First-principles data

According to r²SCAN + spin-orbit coupling, TaVPt2 (space group Cmmm) has a magnetocrystalline anisotropy constant of 0.66 MJ/m³ and an E_MAE of 0.25 meV per magnetic atom.
At the r²SCAN + spin-orbit coupling level, Fe5B2 (space group Cmmm) shows a magnetocrystalline anisotropy constant of 0.68 MJ/m³, an E_MAE of 0.058 meV per magnetic atom, a magnetic anisotropy field H_K of 0.82 T, a magnetic hardness parameter √(K/(μ₀M_s²)) of 0.44, a theoretical maximum energy product of 830 kJ/m³ and a spin contribution to the magnetization of 2.09 T.
At the r²SCAN + spin-orbit coupling level, ScMnC2 (space group P63/mmc) shows a magnetocrystalline anisotropy constant of -1.35 MJ/m³ and an E_MAE of -0.36 meV per magnetic atom.
At the r²SCAN + spin-orbit coupling level, Fe4ZnC (space group C2/c) shows a magnetocrystalline anisotropy constant of 0.81 MJ/m³, an E_MAE of 0.083 meV per magnetic atom, a magnetic anisotropy field H_K of 1.2 T, a magnetic hardness parameter √(K/(μ₀M_s²)) of 0.61, a theoretical maximum energy product of 554 kJ/m³ and a spin contribution to the magnetization of 1.67 T.